compound, symmetry, case, method, remark, result
CsEu(SO4)2, P-3, 151Eu Mössbauer spectrum, r²SCAN, -, europium isomer shift referenced to EuF3 0.6 mm/s
MgNiFeO(PO4)2, Pnma, -, r2SCAN+U shifted to the HSE06 gap, -, calculated absorption onset energy minus bandgap 0.02 eV; photon energy at which the direct absorption coefficient reaches 10 μm⁻¹ 1.29 eV; α at 589 nm (direct transitions only) 11 per μm; ideal solar cell efficiency for a 0.5 μm thick absorber with direct absorption only 32.2 %
(110) tetragonal PdZn4 surface, I4/m, -, r²SCAN, -, E_surf 1.29 J m-2
rhombohedral Sr6Bi2Al12O27, R3, -, r²SCAN, -, B/G 1.77; vl 6.03 km s⁻¹; shear wave velocity 3.42 km s⁻¹; average acoustic velocity 3.80 km s⁻¹; Debye temp. 471 K; minimum lattice contribution to the thermal conductivity 1.2 W m-1 K-1
orthorhombic BaMg2Co, Cmcm, -, optB86b-vdW, -, average DOS within approximately ±0.4 eV of the Fermi level 0.987 states/eV per atom; near-EF spin polarization -13.36 %; maximum site-projected spin moment 0.237 μB
anatase TiO2, I41/amd, (F_O + v_Ti) complex, HSE, -, association energy for Fermi level at the conduction band minimum (positive = bound) 0.77 eV
monoclinic Na3Dy2AcTe6, C2/m, -, HSE, 4f levels left out, calculated minimum direct band gap 2.47 eV; bandgap calculated with spin–orbit coupling (SOC) 1.72 eV; calculated SOC-corrected minimum direct gap 2.33 eV
monoclinic Y4Cu2In5, P2/m, -, r²SCAN, -, single-crystal elastic constant C11 109 GPa; single-crystal elastic constant C12 49.0 GPa; single-crystal elastic constant C13 48.7 GPa; single-crystal elastic constant C22 77.0 GPa; single-crystal elastic constant C23 54.9 GPa; single-crystal elastic constant C33 112 GPa
ZnFe2O4(110) on a cubic HfO2(110) substrate, -, -, r2SCAN+rVV10 with HSE06 band edges, -, VBM of ZnFe2O4 relative to HfO2 0.14 eV; CBM of ZnFe2O4 relative to HfO2 -2.41 eV
ZrGeO4, I41/a, "Pt substituting for Zr, 1 in 4", HSE, -, ΔE_sub 11.66 eV
orthorhombic YCuSnTe3, Pnma, -, HSE, -, calculated Eg 1.24 eV
monoclinic SrAu2Ga5, C2/m, -, r²SCAN, -, absorption cross section per unit volume of a small sphere in water from 400 to 700 nm 11 μm²/μm³; absorption cross section per unit volume of a small sphere in water from 700 to 1350 nm 3.5 μm²/μm³
tetragonal NbRuRhSn, I-4m2, -, r²SCAN, -, K0 224 GPa
CaMg2Si2, I4/mmm, -, r²SCAN, -, wavelength of the reflectance dip 400 nm; minimum reflectance of the dip 43 %
rhombohedral YBi2FeO6, R3, -, r2SCAN+U, -, d ln M/d ln V 0.03; bulk modulus under hydrostatic loading 74.4 GPa
amorphous As22Ga13S65, -, -, a learned potential, -, mass density ρm 2.947 g/cc; atomic density 38.258 atoms/nm³; mean coordination number (MCN) 2.531